Calculations on NiAl(110)/ZrN(001) with r²SCAN+rVV10 yield a work of separation of 2.35 J/m², a Wad (capped at 2γ_metal) of 2.35 J/m², an equilibrium contact angle of 80 degrees and an equilibrium interfacial distance d0 of 2.39 Å.

Calculations on YF₃(101) on a KYS₂(0001) substrate with r²SCAN+rVV10 yield a work of separation of 0.580 J/m², a closest atomic contact across the interface of 2.40 Å and a potential step due to the interface dipole of 3.44 eV.

Calculations on ZnSnF₆(112̄0) on a ZrSiO₄(110) substrate with r²SCAN+rVV10 yield a work of separation of 1.24 J/m², a closest atomic contact across the interface of 1.99 Å and a potential step due to the interface dipole of 0.971 eV.

With r²SCAN+rVV10, we obtain for OsAl₂(101) on a monoclinic Ga₂O₃(100) substrate a work of separation of 1.94 J/m², a closest atomic contact across the interface of 1.78 Å and a potential step due to the interface dipole of -0.0337 eV.

Calculations on CuAlSe₂(110) on a TlCl(110) substrate with r²SCAN+rVV10 yield a work of separation of 0.530 J/m², a closest atomic contact across the interface of 2.25 Å and a potential step due to the interface dipole of 1.42 eV.

With r²SCAN+rVV10, we obtain for La₂O₂Te(101) on a SnO₂(110) substrate a work of separation of 0.98 J/m², a closest atomic contact across the interface of 2.41 Å and a potential step due to the interface dipole of -2.51 eV.

Calculations on KAs(001) on a Sr₃SiO₅(101) substrate with r²SCAN+rVV10 yield a work of separation of 0.666 J/m², a closest atomic contact across the interface of 2.62 Å and a potential step due to the interface dipole of -0.817 eV.

With r²SCAN+rVV10, we obtain for YAlO₃(001) on a GeSe(001) substrate a work of separation of 0.69 J/m², a closest atomic contact across the interface of 1.89 Å and a potential step due to the interface dipole of -0.17 eV.